cubic ZnN in F-43m, No. 216
functional: HSE06
unit cell volume (Z = 4): 94.45 Å³

hexagonal Ta₃MnS₆ in P6₃/mcm, No. 193
functional: PBE
unit cell volume (Z = 2): 332.4 Å³